Calculated properties

HSE06 hybrid DFT predicts that tetragonal CaMg$_{3}$SiN$_{4}$(110) (#88) (Ca termination above Ca and N, from the bulk band edges) has a surface ionization potential of 3.95 eV. HSE06 hybrid DFT gives the (111) surface of GaSbS3 (Pnma) (ending in S over Sb, S and S, from the bulk band edges) a surface ionization potential of 6.74 eV. r2SCAN meta-GGA gives tetragonal CuNi$_{6}$O$_{12}$(001) (#119) a surface ionization potential of 6.08 eV. r²SCAN+rVV10 predicts that monoclinic ammonium heptafluoroprotactinate(100) (#14) (H termination above half a layer of H$_{2}$F$_{2}$ and N, from the bulk band edges) has a surface ionization potential of 8.38 eV.